Task: estimate the SevenNet-l3i5 (machine-learned potential) result for chalcopyrite CuBSe2 in I-42d.
Answer: cell volume (Z = 4) 276.6 Å³

Q: What does r²SCAN give for Pd2Cd5Au in Cmmm?
A: The unit-cell volume is 290.4 Å³, the number of atoms in the cell is 16 and the volume per atom is 18.15 Å³.